DFT results

Formula & Symmetry & Case & Method & Remark & Result \\
\hline
intermetallic Ti5Sn3 & P63/mcm, no. 193 & Mössbauer signal from 119Sn nuclei & r2SCAN & - & Sn isomer shift relative to CaSnO3 or SnO2 1.68 mm/s; Sn Mössbauer ΔE_Q -1.05 mm/s; principal component of the electric field gradient at the tin site 11.3 ×10²¹ V/m²; EFG asymmetry parameter η at the Sn site 0.88 \\
intermetallic La5RuBi2 & Pnma, no. 62 & - & r²SCAN+rVV10 & - & La-5d N(E_F) per eV per La atom 0.98; La-4f N(E_F) per eV per La atom 0.098; Ru-4d N(E_F) per eV per Ru atom 0.34; Bi-6s N(E_F) per eV per Bi atom 0.008; Bi-6p N(E_F) per eV per Bi atom 0.15 \\
ordered PbSe0.75Te0.25 & R-3m, no. 166 & - & PET-MAD-S 1.6 (machine-learned potential) & - & min. optical phonon freq. at Γ (imag. as negative) 31.37 cm^-1 \\
glassy (Al2O3)0.62(Y2O3)0.38 & - & - & r²SCAN+rVV10 & a learned potential made the glass; this method failed its lab check; its conductivities tend to be low & AF thermal conductivity at 300 K 1.03 W/mK; α(300 K) 0.435 mm²/s \\
TlTiSbO4 & P21/m, no. 11 & - & HSE06 & - & calculated energy band gap 4.16 eV \\
intermetallic Y3Ni6Zn5 & Immm, no. 71 & - & r2SCAN & - & L* value 81; colour parameter a* -1; colour coordinate b* 4; CIELAB chroma 4 \\
ordered Hf0.5Zr0.5O2 & Pc, no. 7 & hydrogen at an interstitial site complexed with magnesium incorporated on the hafnium sublattice (H(i)–Mg(Hf)), an ordered alloy & HSE06 & the host may rearrange around Mg_Hf–H_i(+1) & transition level (+/-) above E_v 1.07 eV; transition level (+/-) below E_c 4.52 eV \\
amorphous La0.7Sr0.3O1.35 on 4H-SiC & - & - & r²SCAN with hybrid band edges & a learned potential made the glass & valence band offset (VBO, hole barrier) 1.951 eV \\
Pd2Au2Sn & I4/mmm & - & r2SCAN & - & calculated energy band gap 0.00 eV \\
intermetallic MgIr2Ga & Fm-3m, no. 225 & - & r2SCAN & - & absorptive part of the interband relative permittivity at 3 eV 13; absorptive part of the interband relative permittivity at 5 eV 6.7 \\
intermetallic NbMnFeSn & F-43m, no. 216 & - & HISS & without LO-TO splitting & top zone-centre optical mode 310 cm^-1 \\
silver thallium sulfide AgTlS & P4/nmm, no. 129 & - & r²SCAN+rVV10 & - & min. optical phonon freq. at Γ (imag. as negative) 37.03 cm^-1 \\
ordered Ba2NI0.5Cl0.5 & R-3m, no. 166 & - & r²SCAN+rVV10 & - & ΔE_hull 2 meV/atom; cohesion energy 4.14 eV per atom; calculated density 5.25 g/cm^3; formation energy with SOC -1.483 eV per atom \\
Sc2O3 (110)/Fe (110) interface & - & - & r²SCAN+rVV10 & this method failed a lab check: a work of adhesion's change between two substrates & work of separation 1.49 J m-2; work of adhesion (capped at twice the metal surface energy) 1.49 J m-2; Young's contact angle 118 degrees \\
GdTeAt & Pmmn, no. 59 & - & r²SCAN+rVV10 & - & hole effective mass along a 0.36 m₀; hole eff. mass (b direction) 0.65 m₀; m_h* along c 3.1 m₀ \\
MgNiP2O7 & C2, no. 5 & (010) slab & r²SCAN+U & - & E_surf 0.96 J m-2 \\
orthorhombic SiP & Cmc21 & holes & HSE06+SOC & - & peak relaxation-time-normalized power factor at 300 K 5.6 ×10¹⁰ W/(m K² s); peak relaxation-time-normalized power factor at 600 K 14 ×10¹⁰ W/(m K² s); peak relaxation-time-normalized power factor at 900 K 20 ×10¹⁰ W/(m K² s) \\
LaCo2Ge2 & I4/mmm & (116) surface & r2SCAN & - & E_surf 1.26 J m-2 \\
olivine MgCoSiO4 & - & - & r²SCAN+U & - & ΔE_hull 13 meV/atom; calculated density 3.97 g/cm^3 \\
C6H6Cl2CuN4 & P21 & - & r²SCAN+rVV10 & - & ΔE to next VB (same spin) 0.00 eV \\
ordered Cd0.5Zn0.5S0.75Se0.25 & R3m, no. 160 & - & HISS & - & calculated energy band gap 2.62 eV \\
Fe2(CO3)3 & R3 & - & r²SCAN+U & - & m_h* along c 22 m₀ \\
L21 MnCo2Sn & - & +1.12% shear strain between [110] and [001] & PBEsol+DMFT & - & maximum PM-phase persistent d-shell moment 3.564 Bohr magnetons; largest equal-time local magnetic moment of any d shell 3.712 Bohr magnetons \\
BaAg2GeSe4 & I222 & electrons & r²SCAN+SOC & The undoped crystal's own electrons and holes change the coefficient by 10 μV/K or more up to 10¹⁸ per cm³ at 600 K and up to 10¹⁹ at 900 K, and the second set's often at heavier doping and lower temperature too. Those values hang on the gap, and on giving electrons and holes the same relaxation time. r2SCAN usually makes a gap too narrow. HSE06 gives these bands a gap of 0.93 eV & thermopower at 900 K for a doping level of 1e+18 cm⁻³ -63 μV K⁻¹; thermopower at 900 K for a doping level of 1e+19 cm⁻³ -306 μV K⁻¹; thermopower at 900 K for a doping level of 1e+20 cm⁻³ -193 μV K⁻¹; thermopower at 900 K for a doping level of 1e+21 cm⁻³ -81 μV K⁻¹ \\